| Crystal | Space group | Theory | Result |
|---|---|---|---|
| AgRuF4 | P21/c | r2SCAN+rVV10 | unit cell volume 155.9 Å³; number of atoms in the cell 12; volume per atom 12.99 Å³ |
| monoclinic Sn4CuAuPd4 | Pm, #6 | HSE06 | unit cell volume (Z = 1) 189.0 Å³ |
| Al3Mo13 | Amm2 | r²SCAN | unit cell volume (Z = 2) 495.1 Å³ |
| tetragonal TaBiLaKO6 | P4mm, #99 | GGA-PBEsol | unit cell volume (Z = 1) 156.5 Å³; volume per atom 15.65 Å³ |
| YTaN2 | P63/mmc | r²SCAN | unit cell volume (Z = 2) 96.48 Å³ |
| orthorhombic Mg4CaBaAs4 | Cmme, #67 | PET-MAD-S 1.6 (machine-learned potential) | unit cell volume (40 atoms) 984.5 Å³ |
| Au | Im-3m | PW91 | unit cell volume (2 atoms) 36.20 Å³ |
| monoclinic CoBeTe2O6 | P2_1, #4 | r2SCAN+U | unit cell volume 269.4 Å³; number of atoms in the cell 20; volume per atom 13.47 Å³ |
| trigonal NbHfCN | P3m1, #156 | rev-vdW-DF2 | unit cell volume 45.41 Å³; number of atoms in the cell 4; volume per atom 11.35 Å³ |
| α-SrSiO3 | - | HSEsol | unit cell volume 873.0 Å³; number of formula units Z 12 |
| Cu2InAlSeS3 | P1 | r²SCAN | unit cell volume 163.8 Å³; number of formula units Z 1; volume per atom 20.48 Å³ |
| tetragonal Cu2Pt | I4/mmm, #139 | GGA-PBEsol | unit cell volume (6 atoms) 75.67 Å³; volume per atom 12.61 Å³ |
| rhombohedral WTi | R-3m, #166 | r²SCAN | unit cell volume (hexagonal axes) 99.02 Å³; number of atoms in the cell 6; volume per atom 16.50 Å³ |
| monoclinic NbTaIrO7 | P2_1/c, #14 | r2SCAN+rVV10 | unit cell volume (80 atoms) 908.8 Å³; volume per atom 11.36 Å³ |
| rhombohedral PdBa2S | R-3m, #166 | HSE06 | unit cell volume (hexagonal axes, 12 atoms) 408.5 Å³ |
| triclinic Sn3Ac2 | P-1, #2 | r²SCAN | unit cell volume (Z = 4) 667.0 Å³; volume per atom 33.35 Å³ |